Computed values

At the r²SCAN+rVV10 level, CaGe5Br12 in C2/m shows an E_form of -0.84 eV atom⁻¹.